## MgZr2TiC2N2 (R-3m)
r²SCAN results
unit cell volume (hexagonal axes): 277.2 Å³
number of atoms in the cell: 24

## tetragonal Mg₄GeS₅ (I4, No. 79)
HISS results
volume of the unit cell (Z = 2): 361.9 Å³
volume per atom: 18.10 Å³

## orthorhombic CuP (Cmcm, No. 63)
PET-OMAD-S (machine-learned potential) results
conventional cell volume: 116.7 Å³
number of atoms in the cell: 8

## tetragonal Y₅RuIn₄ (P4/mmm, No. 123)
r²SCAN results
conventional cell volume: 250.8 Å³
number of formula units Z: 1
volume per atom: 25.08 Å³

## monoclinic TiTaWN₃ (Pm, No. 6)
r²SCAN results
unit cell volume: 122.6 Å³
number of atoms in the cell: 12

## rhombohedral BaMgZn₂ (R3m, No. 160)
r2SCAN+SOC results
cell volume V (hexagonal axes): 329.4 Å³
number of atoms in the cell: 12

## monoclinic FeCo₃Pt₂ (P2/m, No. 10)
PET-OMat-S (machine-learned potential) results
conventional cell volume: 76.65 Å³
number of formula units Z: 1
volume per atom: 12.78 Å³

## orthorhombic InAl₂Sb₃ (Imm2, No. 44)
r²SCAN results
unit cell volume (12 atoms): 375.3 Å³

## cubic ZrPtGe (F4̄3m, No. 216)
r²SCAN results
cell volume V: 234.7 Å³
number of atoms in the cell: 12

## orthorhombic Cd₂SbI (Pna2₁, No. 33)
r2SCAN+rVV10 results
unit cell volume (Z = 4): 593.0 Å³
volume per atom: 37.06 Å³

## trigonal Eu₃O₂S (P3̄m1, No. 164)
MACE-MPA-0 (machine-learned potential) results
volume of the conventional unit cell (6 atoms): 114.3 Å³

## trigonal Rb₂Sn₂PSb (P3m1, No. 156)
MACE-MPA-0 (machine-learned potential) results
volume of the conventional unit cell: 208.5 Å³
number of formula units Z: 1

## trigonal Rb₂PtC₂ (P3̄m1, No. 164)
r2SCAN+rVV10 results
cell volume: 128.2 Å³
number of atoms in the cell: 5

## BePdSe2 (P-4m2)
r²SCAN results
conventional cell volume: 156.0 Å³
number of atoms in the cell: 8

## monoclinic HgTl₂SnI₄ (C2/m, No. 12)
HSE06 results
cell volume V: 666.1 Å³
number of formula units Z: 2

## monoclinic AgFe₂GaTe₄ (C2, No. 5)
PBEsol results
volume of the unit cell (Z = 2): 440.4 Å³